First-principles data

Crystal, Space group, Case, Method, Result
CsBi5S8, "C2/m, monoclinic", -, r2SCAN+rVV10, energy above hull 27 meV/atom; cohesive energy 3.30 eV/atom; density 5.94 g/cm³; formation energy with spin-orbit coupling -0.462 eV/atom
MgTa2O6, "P42/mnm, tetragonal", O(1s) photoemission peak, HSE, binding energy from the valence band top 526.91 eV